DFT results

Compound, Symmetry, System, Functional, Remark, Energy relative to the ordered Fm-3m structure [meV/atom]
TaZrK2N6, No. 123, "P4/mmm ordering, 33% unlike pairs", HSEsol, doubtful: it includes the strain energy of another functional's geometry, 23.78